First-principles data

| compound | symmetry | system | theory | result |
|---|---|---|---|---|
| Zn3HgBeS5 | No. 160 | - | SG4 | hole mass (harmonic mean over directions) 0.526 m_e |
| InGa3P4 | P-4m2 | on the lattice of InAl3P4 | DFT-PBEsol | hole mass (harmonic mean over directions) 0.192 m_e |
| K$_2$NaBi | F$\bar{4}$3m, #216 | - | mTASK | hole mass (harmonic mean over directions) 0.746 m_e |
| Pb$_2$ZnO$_2$Cl$_2$ | C2/m, #12 | - | rVV10 | hole mass (harmonic mean over directions) 1.110 m_e; shear modulus (Hill average) 19.10 GPa; Young's modulus (Hill average) 50.44 GPa; Poisson's ratio (Hill average) 0.320 |